Simulation summary

HfInGa2 in I4/mmm, tetragonal by DFT-r2SCAN -> ρ 9.59 g/cm^3, decomposition energy (negative if stable) 169 meV atom⁻¹, cohesive energy 3.82 eV per atom, DOS(E_F) 0.31 per eV per atom